| crystal | symmetry | theory | remark | result |
|---|---|---|---|---|
| CoTeI | No. 59 | rVV10 | - | unit cell volume (6 atoms) 162.1 Å³ |
| MnFe3N4 | No. 121 | r2SCAN | - | unit-cell volume (16 atoms) 173.9 Å³ |
| scandium aluminate perovskite | - | r2SCAN | - | cell volume (Z = 4) 185.6 Å³; volume per atom 9.280 Å³ |
| Mg2TaO3 | No. 164 | r2SCAN | - | unit cell volume 58.26 Å³; number of formula units Z 1 |
| Ca3PdGe3 | No. 12 | r2SCAN | - | unit-cell volume 632.2 Å³; number of atoms in the cell 28 |
| Y3NTe3 | No. 189 | PBEsol | - | unit-cell volume 190.1 Å³; number of formula units Z 1; volume per atom 27.16 Å³ |
| ScC2 | No. 191 | PBEsol | - | cell volume (3 atoms) 24.50 Å³; volume per atom 8.167 Å³ |
| VSbO5 | No. 9 | r2SCAN | - | volume of the unit cell 386.4 Å³; number of formula units Z 4 |
| CsRbCa2Sb2 | No. 99 | PBEsol | - | cell volume V 245.5 Å³; number of formula units Z 1; volume per atom 40.91 Å³ |
| BaSr2Hf3O9 | No. 123 | HSE06 | - | unit-cell volume (15 atoms) 212.5 Å³ |
| gallium antimonate | No. 216 | r2SCAN+D3(BJ) | - | cell volume V 592.4 Å³; number of formula units Z 4 |
| YNiCuZn | R3m | r2SCAN | - | cell volume V (hexagonal axes, 12 atoms) 202.7 Å³ |
| Rb2Ce2US6 | C2/m | r2SCAN+rVV10 | - | cell volume V (22 atoms) 693.4 Å³ |
| Cu2MgGeS2Te2 | No. 5 | r2SCAN | - | volume of the unit cell 375.2 Å³; number of formula units Z 2; volume per atom 23.45 Å³ |
| Nb8Si | No. 12 | r2SCAN | - | cell volume V 2529 Å³; number of formula units Z 16 |
| stannite copper manganese tin sulfide | - | PET-OMat-S (machine-learned potential) | - | conventional cell volume 329.3 Å³; number of formula units Z 2; volume per atom 20.58 Å³ |
| PbGe2Se3 | P-3m1 | PET-MAD-S 1.6 (machine-learned potential) | - | volume of the unit cell (6 atoms) 148.7 Å³; volume per atom 24.78 Å³ |
| MnSe | P63/mmc | LDA | not the ground state; doubtful | cell volume V (4 atoms) 61.28 Å³ |
| InSbNb2O8 | No. 5 | PBEsol | - | cell volume V 286.8 Å³; number of formula units Z 2 |
| PdAl2 | No. 189 | LAK | - | cell volume 137.9 Å³; number of formula units Z 3; volume per atom 15.32 Å³ |
| scandium tantalate | No. 141 | HSE06 | - | cell volume V 315.2 Å³; number of formula units Z 4; volume per atom 13.13 Å³ |
| TiSi3O8 | No. 10 | r2SCAN | - | unit cell volume (Z = 1) 101.1 Å³; volume per atom 8.425 Å³ |
| ScPb2BiO6 | No. 38 | r2SCAN | - | unit cell volume 293.6 Å³; number of atoms in the cell 20 |
| InGaSe3 | No. 194 | vdW-DF3-opt2 | - | unit cell volume (10 atoms) 249.8 Å³ |